First-principles data

## tetragonal BCa3N3 (space group P4/mmm)
a fit to the RPA's screening (on r2SCAN's bands) results
screening wavenumber: 1.34 Å⁻¹

## orthorhombic magnesium orthogermanate (space group Imma)
r2SCAN shifted to the HSE06 gap results
na(589 nm): 1.74
real part of the refractive index for E ∥ b at 589 nm: 1.78
n (E ∥ c, λ = 589 nm): 1.77
measured: Mg2GeO4 (spinel, Fd-3m): refractive index = 1.768 (at 589 nm)

## monoclinic Ba2CmWO6 (space group C2/m)
r2SCAN+U results
highest spin moment in any atom-centred sphere: 6.30 Bohr magnetons

## monoclinic Cl6In2TlY (space group P21/c)
r2SCAN+rVV10 results
magnitude of e²qQ/h at the In site: 29.3 MHz
highest nuclear quadrupole resonance frequency of indium: 4.73 MHz

## tetragonal O6RuSbSn (space group P42nm), at 600 K
r2SCAN results
median phonon mean free path for heat conduction: 41 nm
median group velocity of heat-carrying phonons: 3.6 km s⁻¹
median lifetime of heat-carrying phonons: 9.7 ps

## trigonal Ga3O14SbSi2Sr3 (space group P321), Ge substituting for Sb (Ge_Sb)
r2SCAN with HSE06 band edges results
remark: further charges may be stable
photoluminescence linewidth at room temperature for recombination of a conduction-band electron with the defect in charge state 0: 0.78 eV

## cubic Cs2F6Pd (space group Fm-3m), valence-band holes
r2SCAN with spin–orbit coupling results
remark: The holes are so heavy that they may hop rather than move in bands, which the calculation assumes
thermoelectric power (TEP) at room temperature with doping of 1e+18 per cubic centimetre: 796 μV K⁻¹
thermoelectric power (TEP) at room temperature with doping of 1e+19 per cubic centimetre: 598 μV K⁻¹
thermoelectric power (TEP) at room temperature with doping of 1e+20 per cubic centimetre: 400 μV K⁻¹
thermoelectric power (TEP) at room temperature with doping of 1e+21 per cubic centimetre: 201 μV K⁻¹

## tetragonal Ca2KP2Rb (space group P4mm)
PET-OMat-S (machine-learned potential) results
frequency of the lowest Γ-point optical mode (negative values denote imaginary frequencies): 48.28 cm-1

## tetragonal Ni5Rh4V4 (space group I4/m)
r2SCAN results
mean Bader atomic volume of vanadium: 9.1 Å³
mean Bader atomic volume of nickel: 11.8 Å³
mean Bader atomic volume of rhodium: 16.3 Å³

## wurtz-kesterite copper zinc silicon sulfide (010) surface, terminated by CuZnS2 over SiS, from the bulk band edges
HSE06 results
E_vac − E_CBM: 3.0 eV

## triclinic AgCuSe2SiTe2Zn (space group P1)
LDA results
ΔHf: -0.2 eV atom⁻¹

## amorphous Ge19Se47S22Te12
r2SCAN+rVV10 results
remark: a learned potential made the glass
material density: 3.99 g/cm³

## triclinic C20H6F8N6O6 (space group P-1)
HSE06 results
computed direct band gap: 5.23 eV
computed band gap in the presence of spin-orbit coupling: 5.23 eV

## trigonal Ga2PtRh2 (space group P-3m1)
r2SCAN results
elastic shear modulus: 59.2 GPa
modulus of elasticity in tension: 160 GPa
Poisson's ratio: 0.35
D_calc: 11.8 g/cm³
bulk modulus: 184 GPa
elastic anisotropy (universal index): 0.23

## rhombohedral aluminum monoxycarbide (space group R-3m)
PBEsol results
remark: doubtful
one-third of the trace of the high-frequency dielectric tensor: 6.073
directionally averaged lattice thermal conductivity κL at room temperature: 15.11 W/(m·K)
κph(300 K) perpendicular to the c axis: 15.62 W/(m·K)
lattice thermal conductivity in the c direction at room temperature: 14.09 W/(m·K)
direction-averaged lattice contribution to the thermal conductivity at room temperature with every element isotopically pure: 15.13 W/(m·K)
n_avg (long-wavelength limit, mean over directions): 2.464
measured: Al2CO (hexagonal, P63mc): refractive index = 2.16 (at 589 nm, along c)

## hexagonal AlRu5 (space group P-62m)
PBEsol results
density of states within about 0.2 eV of the Fermi energy: 1.240 states/eV per atom
intraband plasma frequency ωp (isotropic average): 4.326 eV
bare in-plane plasma frequency ωp,ab: 4.362 eV
Drude plasma energy ħω_p along the c axis: 4.252 eV
direction-averaged ρλ: 8.543 10⁻¹⁶ Ω m²
ab-plane ρ × λ: 8.606 10⁻¹⁶ Ω m²

## rhombohedral AsLa8P3S4 (space group R-3m)
r2SCAN+rVV10 results
density of states at the Fermi energy: 0.38 per eV per atom

## MnRu2Se5 (space group Pca21)
r2SCAN+rVV10 results
total magnetic moment per atom: 0.0 μB per atom

## monoclinic GeSTe2Y4 (space group P2/m)
r2SCAN+rVV10 results
unscreened Drude plasma energy: 3.44 eV
lowest of the three principal unscreened plasma energies: 2.49 eV
energy of the lowest plasmon mode: 16.30 eV
solar absorptance αs (opaque): 60 %
luminous transmittance T_lum for a 10 nm thin film: 48 %
hyperbolic spectral bandwidth Δ(ħω): 0.33 eV

## CoAsO2Cl (space group P21/m)
r2SCAN+U results
distance to the convex hull: 88 meV per atom
D_calc: 4.53 g/cm³

## tetragonal AuOSc3 (space group I4/mcm)
r2SCAN+rVV10 results
total magnetic moment per atom: 0.0 μB per atom

## trigonal Ag2InO4Sc (space group P-3m1), Mg substituting for Sc (Mg_Sc)
r2SCAN with HSE06 band edges results
remark: further charges may be stable
number of unpaired electrons (q = 0): 1
number of unpaired electrons (q = -1): 0.00

## monoclinic GeO3Sn (space group P21/c)
LDA results
electron band mass: 0.56 m_e

## tetragonal IrNi2Ta2 (space group P4/mbm)
r2SCAN results
5d-projected local density of states at the Fermi level per eV per tantalum atom: 0.33
3d-projected local density of states at the Fermi level per eV per nickel atom: 0.22
5d-projected local density of states at the Fermi level per eV per iridium atom: 0.12